formula, space group, functional, result
triclinic Ir7MoN16, P1, r2SCAN, cell volume V 222.2 Å³; number of formula units Z 1
Ba2AgOsO6, I4/m, r2SCAN, cell volume (20 atoms) 297.2 Å³